Calculated properties

With r²SCAN, we obtain for monoclinic Pd2PtGe4 [No. 12] an elastic constant (C11) of 268 GPa, an elastic constant (C12) of 92.8 GPa, an elastic constant (C13) of 87.3 GPa, an elastic constant (C22) of 132 GPa, an elastic constant (C23) of 104 GPa and an elastic constant (C33) of 207 GPa. Calculations on Zn2AlBiO6 [R3] (-1% biaxial strain in the (11-20) plane) with r²SCAN yield a lowest optical phonon at the zone centre (negative if imaginary) of 128.4 cm⁻¹, a mean electronic relative permittivity of 4.904 and a long-wavelength refractive index (mean over directions) of 2.215. With LDA, we obtain for monoclinic C7H3F2N [No. 11] (at 3 GPa) (remark: doubtful) a mean electron effective mass of 1.93 m_e. With r²SCAN+rVV10, we obtain for non-crystalline germanium-tellurium (44 at.% Ge and 56 at.% Te) (remark: a learned potential made the glass) a density of 5.46 g/cm³. Calculations on NiAu6 [C2/m] with r²SCAN yield a states at the Fermi level of 0.45 per eV per atom. Calculations on Ca2AuZn4Ge3 [P-4m2] with r²SCAN (remark: metallic, and in good metals electrons carry most of the heat) yield a bulk over shear modulus of 2.23, a longitudinal sound speed of 4.22 km/s, a transverse sound speed of 2.24 km/s, a mean sound speed of 2.50 km/s, a Debye temperature of 279 K and a minimum lattice thermal conductivity of 0.68 W/(m K). Calculations on orthorhombic CaPd6Ag6 [No. 71] with r²SCAN yield an interband ε2 (3 eV) of 10 and an interband ε2 (5 eV) of 4.5. With r²SCAN+rVV10, we obtain for the Au(111)/β-silicon nitride-structured Si3N4(10−10) interface (remark: this method failed its lab check) a work of separation of 1.53 J/m², a work of adhesion (at most twice the metal's surface energy) of 1.53 J/m² and a contact angle of 76 degrees. Calculations on holes in Y2AlF9 [P-3m1] with HSE06 + spin-orbit coupling yield a Seebeck coefficient at 900 K (doping 1e+18 per cm³) of 890 μV/K, a Seebeck coefficient at 900 K (doping 1e+19 per cm³) of 691 μV/K, a Seebeck coefficient at 900 K (doping 1e+20 per cm³) of 493 μV/K and a Seebeck coefficient at 900 K (doping 1e+21 per cm³) of 294 μV/K. Calculations on trigonal CaRu2O6 [No. 162] with r²SCAN yield a Neel temperature of 294 K, a Curie Weiss temperature of -841 K and a slowest magnon speed of 11 km/s. Calculations on rhombohedral Zn3BeS4 [No. 160] with r²SCAN+rVV10 yield a lattice thermal conductivity in its best direction at 300 K by the Boltzmann equation in r2SCAN of 21.20 W/(m K). With r²SCAN, we obtain for triclinic GdCuW2O8 [No. 2] a magnetisation of 0.54 T. Calculations on Sc2SnTe4 [C2/m] with r²SCAN + spin-orbit coupling (remark: The undoped crystal's own electrons and holes change the coefficient by 10 μV/K or more up to 10¹⁹ per cm³ at 300 K, up to 10²⁰ at 600 K and up to 10²⁰ at 900 K, and the second set's often at heavier doping and lower temperature too. Those values, of which some even have their sign reversed, hang on the gap, and on giving electrons and holes the same relaxation time. r2SCAN usually makes a gap too narrow. HSE06 gives these bands a gap of 0.27 eV) yield a undoped conductivity over relaxation time (third, 300 K) of 0.65 ×10¹⁸ per Ω m s, a undoped conductivity over relaxation time (third, 600 K) of 2.4 ×10¹⁸ per Ω m s and a undoped conductivity over relaxation time (third, 900 K) of 5.0 ×10¹⁸ per Ω m s. With r²SCAN, we obtain for HfNbRu2 [P4/mmm] a magnetisation of 0.041 T and a spin polarisation at Fermi level of 29 %. With r²SCAN, we obtain for orthorhombic Fe5PdPt6 [No. 65] a mean Bader charge (Fe) of 0.84 e, a mean Bader charge (Pd) of -0.12 e and a mean Bader charge (Pt) of -0.68 e. Calculations on cubic MgTiF6 [No. 225] with AM05 yield a lowest optical phonon at the zone centre (negative if imaginary) of 18.38 cm⁻¹, a mean electronic relative permittivity of 2.215, a long-wavelength refractive index (mean over directions) of 1.488 and a birefringence (extraordinary less ordinary index) of 0.000. With r²SCAN, we obtain for a neutral Hf-site vacancy (VHf) in monoclinic Hf5TaC6 [No. 12] (site 2a at 0 0 0, Hf-rich) a formation energy of 8.12 eV. With r²SCAN+rVV10 and r²SCAN, we obtain for triclinic Ag4Hg3Sn2Se9 [No. 1] a mean electronic permittivity of 9.30. With r²SCAN shifted to the HSE06 gap, we obtain for rhombohedral YNb3(PO4)6 [No. 146] an onset of direct absorption at 1 per μm of 4.63 eV, a theoretical onset above band gap of 0.03 eV, an onset of direct absorption at 10 per μm of 4.74 eV, a direct absorption at 589 nm of 0.00 per μm and an efficiency of an ideal solar cell 0.5 μm thick by direct absorption of 0.0 %. Calculations on tetragonal Lu3Si2 [No. 127] with r²SCAN yield a formation energy of -0.74 eV/atom. With mBJ, we obtain for Ti substituting for Cd in CdSiP2 [I-42d] (1 in 10) a net spin moment of the cell of 2 μB and a largest spin moment on one atom of 1.382 μB. Calculations on orthorhombic Zr2Cu4Zn5 [No. 69] with r²SCAN yield a colour CIELAB (L*) of 83, a colour CIELAB (a*) of -1, a colour CIELAB (b*) of 9 and a colour CIELAB (C*) of 9. Calculations on ZnIn4P4Se [R3m] with PBEsol yield a mean electron effective mass of 0.05 m_e. With r²SCAN, we obtain for ScPd7Sb2 [I4/mmm] a resistivity times mean free path along worst axis of 22.1 ×10⁻¹⁶ Ω m².